Simulation summary

When the point defect O_i in barium aluminum niobium oxide BaAlNbO5 (C2/c) is calculated with HSE06, the transition level above valence band (+2/+1) is 1.04 eV, the transition level below conduction band (+2/+1) is 3.44 eV, the transition level above valence band (+1/0) is 1.21 eV, the transition level below conduction band (+1/0) is 3.27 eV, the transition level above valence band (0/-2) is 2.87 eV and the transition level below conduction band (0/-2) is 1.61 eV.